PBEsol run on Sc3Au2Al2Zn2 [Cm] finished: unit-cell volume (Z = 2) = 315.7 Å³